First-principles data

r2SCAN+rVV10 predicts that TiGeSe4 [#36] has an energy above hull of 49 meV/atom, a cohesive energy of 4.05 eV/atom and a density of 5.27 g/cm³.
r2SCAN+U+rVV10 gives TcNiCl6 [#162] an energy above hull of 28 meV/atom and a density of 3.23 g/cm³.
r2SCAN+rVV10 gives SrCs2Cl4 [#55] an energy above hull of 33 meV/atom, a cohesive energy of 3.82 eV/atom and a density of 3.18 g/cm³.
r2SCAN predicts that FrCuS2O8 [#2] has an energy above hull of 31 meV/atom, a density of 4.26 g/cm³ and a formation energy with spin-orbit coupling of -1.394 eV/atom.
r2SCAN+rVV10 predicts that TiTl2I5Br [#107] has an energy above hull of 33 meV/atom, a cohesive energy of 2.89 eV/atom, a density of 5.94 g/cm³ and a formation energy with spin-orbit coupling of -0.794 eV/atom.
r2SCAN predicts that ZnMgSi2As4 [#82] has an energy above hull of 14 meV/atom, a cohesive energy of 3.34 eV/atom and a density of 4.12 g/cm³.
r2SCAN gives Rh3TlK2F12 [#166] an energy above hull of 30 meV/atom, a cohesive energy of 3.82 eV/atom, a density of 4.75 g/cm³ and a formation energy with spin-orbit coupling of -2.112 eV/atom.
r2SCAN+U predicts that Mn3Fe2SnP6O24 [#1] has an energy above hull of 70 meV/atom, a density of 3.66 g/cm³ and a formation energy with spin-orbit coupling of -2.225 eV/atom.
r2SCAN gives InAgKF6 [#5] an energy above hull of 52 meV/atom, a cohesive energy of 3.62 eV/atom and a density of 3.91 g/cm³.
r2SCAN gives Na2EuSiO4 [I-42m] an energy above hull of 63 meV/atom, a cohesive energy of 5.18 eV/atom and a density of 4.64 g/cm³.
r2SCAN predicts that triclinic calcium arsenate fluoride apatite has an energy above hull of 0.0 meV/atom, a cohesive energy of 5.22 eV/atom and a density of 3.77 g/cm³. Measurements on Ca5(AsO4)3F (svabite, P63/m) find a density of 3.708 g/cm³ (calculated from X-ray cell).
r2SCAN predicts that Ca2SeS [P4/mmm] has an energy above hull of 16 meV/atom, a cohesive energy of 4.79 eV/atom and a density of 3.22 g/cm³.
r2SCAN+rVV10 predicts that C15H10F6S2 [#2] has an energy above hull of 256 meV/atom, a cohesive energy of 4.95 eV/atom and a density of 1.71 g/cm³.
r2SCAN+rVV10 gives PaLa3S7 [#63] an energy above hull of 54 meV/atom, a cohesive energy of 6.00 eV/atom, a density of 4.84 g/cm³ and a formation energy with spin-orbit coupling of -2.275 eV/atom.
r2SCAN+rVV10 predicts that C5H3Cl2HgI2N [#15] has an energy above hull of 257 meV/atom, a cohesive energy of 4.15 eV/atom, a density of 3.75 g/cm³ and a formation energy with spin-orbit coupling of -0.109 eV/atom.
r2SCAN+U predicts that Ta2MnZnO8 [#5] has an energy above hull of 70 meV/atom, a density of 7.75 g/cm³ and a formation energy with spin-orbit coupling of -2.558 eV/atom.
r2SCAN predicts that PbCeWO6 [P-31c] has an energy above hull of 132 meV/atom, a cohesive energy of 6.03 eV/atom, a density of 7.46 g/cm³ and a formation energy with spin-orbit coupling of -2.453 eV/atom.
r2SCAN predicts that Cd3Se3O10 [#4] has an energy above hull of 0.0 meV/atom, a cohesive energy of 3.53 eV/atom and a density of 5.30 g/cm³.
r2SCAN+rVV10 predicts that SnZrCl6 [#148] has an energy above hull of 17 meV/atom, a cohesive energy of 3.96 eV/atom, a density of 3.25 g/cm³ and a formation energy with spin-orbit coupling of -1.787 eV/atom.
r2SCAN gives Cd2CuTl3F9 [#12] an energy above hull of 11 meV/atom, a cohesive energy of 3.48 eV/atom, a density of 7.42 g/cm³ and a formation energy with spin-orbit coupling of -2.092 eV/atom.
r2SCAN+U+rVV10 predicts that Cs2FeCl5 [P21/c] has an energy above hull of 65 meV/atom and a density of 3.08 g/cm³.
r2SCAN+U+rVV10 predicts that VMgRbI6 [#5] has an energy above hull of 56 meV/atom, a density of 4.13 g/cm³ and a formation energy with spin-orbit coupling of -0.989 eV/atom.
r2SCAN+rVV10 predicts that BaAu2SnS4 [I222] has an energy above hull of 24 meV/atom, a cohesive energy of 4.07 eV/atom, a density of 6.23 g/cm³ and a formation energy with spin-orbit coupling of -0.856 eV/atom. Experiment gives BaAu2SnS4 (orthorhombic, C2221) a density of 6.34 g/cm³ (calculated from lattice parameters).
r2SCAN+U predicts that CeGa3(BO3)4 [R32] has an energy above hull of 7 meV/atom and a density of 4.93 g/cm³.